DFT results

InBi (I4/m) by r²SCAN => volume of the conventional unit cell (16 atoms) 487.7 Å³
Ga<sub>5</sub>Al<sub>2</sub>PAs<sub>6</sub> (R3m, #160) by GFN1-xTB (tight binding) => unit cell volume (hexagonal axes) 972.3 Å³, number of atoms in the cell 42, volume per atom 23.15 Å³
TlAlF<sub>6</sub> (P4<sub>1</sub>22, #91) by PBE0 => unit cell volume (Z = 4) 600.3 Å³, volume per atom 18.76 Å³
Nb<sub>3</sub>CP<sub>2</sub> (P-3m1, #164) by GGA-PBEsol => volume of the unit cell (6 atoms) 85.37 Å³
AlOF (Pmmn, #59) by r²SCAN => cell volume (6 atoms) 60.60 Å³
CaGa<sub>4</sub> (I4/mmm, #139) by MS-B86bl => cell volume (Z = 2) 205.2 Å³
HfSiN<sub>2</sub>O (Cm, #8) by GGA-PBE => unit cell volume (Z = 4) 290.9 Å³
Cd<sub>2</sub>ZnSTe<sub>2</sub> (Imm2, #44) by PET-OMat-S+D3(BJ) (machine-learned potential) => cell volume (Z = 2) 348.7 Å³